1. SrCaSeS (R3m): r2SCAN+rVV10 and r2SCAN electron Fröhlich coupling constant 1.57, electron polaron binding energy 55 meV, electron polaron effective mass 0.56 m_0, dimensionless Fröhlich hole–phonon coupling constant 1.94, E_bind of the hole polaron 68 meV, polaronic hole mass 1.1 m_0
2. CeSnO4 (P4/nmm), 2 + 2 superlattice: HSE06 cell volume per atom 12 A^3/atom
3. Cd2Cs2OSe2 (C2/m, No. 12): SevenNet-0+D3(BJ) (machine-learned potential) (remark: without LO-TO splitting) maximum zone-center phonon frequency (no LO-TO splitting) 477 cm⁻¹
4. In2ZnRh (P6_3/mmc, No. 194): r2SCAN average Bader charge of Rh -0.96 e, average Bader charge of Zn 0.23 e, average Bader charge of In 0.37 e
5. NbAmCa2O6 (Pc, No. 7): r2SCAN density-of-states mass of conduction electrons 4.2 m_0, effective density of states in the conduction band at 300 K 2.2e+20 per cm³, spacing of the two lowest conduction bands in the spin channel of the CBM 0.00 eV, absolute energy difference between the majority- and minority-spin conduction band edges 1.64 eV, effective hole mass 16 m_0, density-of-states mass md* for holes 6.8 m_0
6. Nb11AsTe4 (Cm, No. 8): vdW-DF average DOS within approximately ±0.4 eV of the Fermi level 0.618 states/eV per atom
7. Tm2S3 (R-3c), holes: r2SCAN + SOC thermopower at 900 K for a doping level of 1e+18 cm⁻³ 757 uV/K, thermopower at 900 K for a doping level of 1e+19 cm⁻³ 559 uV/K, thermopower at 900 K for a doping level of 1e+20 cm⁻³ 364 uV/K, thermopower at 900 K for a doping level of 1e+21 cm⁻³ 190 uV/K
8. TlNpWO6 (C2/m): r2SCAN μ_0M_s 0.15 T